Simulation summary

At the DFT (PBEsol) level, triclinic Zn6S2TeSe3 [#1] shows a static dielectric constant of 10.3.